DFT results

YNiB4 (I4/mmm)
functional: r2SCAN meta-GGA
vibrational free energy (50 K): 90 meV/atom
vibrational free energy (100 K): 89 meV/atom
vibrational free energy (200 K): 84 meV/atom
vibrational free energy (298 K): 72 meV/atom
vibrational free energy (600 K): 5 meV/atom
vibrational free energy (1000 K): -135 meV/atom